Compound & Space group & Case & Functional & Result \\
\hline
Sr2MgMoO6 & P21/c & at 600 K & r2SCAN meta-GGA & a-axis lattice thermal conductivity of a single 100 nm grain 1.7 W/(m K); b-axis lattice thermal conductivity of a single 100 nm grain 1.7 W/(m K); lattice contribution to the thermal conductivity along c within one grain of size 100 nm 1.6 W/(m K) \\
F-43m GaP(110) on F-43m BeTe(110) & - & - & r2SCAN+rVV10 & W$_{sep}$ 1.58 J/m2; minimum film–substrate interatomic distance 2.15 Å; interface dipole 0.18 eV \\